We ran r²SCAN + spin-orbit coupling on InGa3As4 [P-43m] (remark: The undoped crystal's own electrons and holes change the coefficient by 10 μV/K or more up to 10¹⁸ per cm³ at 600 K and up to 10¹⁹ at 900 K, and the second set's often at heavier doping and lower temperature too. Those values hang on the gap, and on giving electrons and holes the same relaxation time. r2SCAN usually makes a gap too narrow. HSE06 gives these bands a gap of 0.89 eV) and found that its 300 K intrinsic carrier concentration is 6.3e+13 per cm³, its 600 K intrinsic carrier concentration is 3.5e+16 per cm³ and its 900 K intrinsic carrier concentration is 4.1e+17 per cm³.

We ran HSE06 + spin-orbit coupling on ordered In0.25Al0.75Sb [#215] and found that its 600 K intrinsic carrier concentration is 1.1e+14 per cm³ and its 900 K intrinsic carrier concentration is 1.6e+16 per cm³.